## amorphous Al48Zr31La21 oxynitride with 13% N
r²SCAN+rVV10 results
remark: a learned potential made the glass
mean Born charge (Al): 2.79 e
mean Born charge (La): 4.15 e
mean Born charge (N): -2.74 e
mean Born charge (O): -2.30 e
mean Born charge (Zr): 4.71 e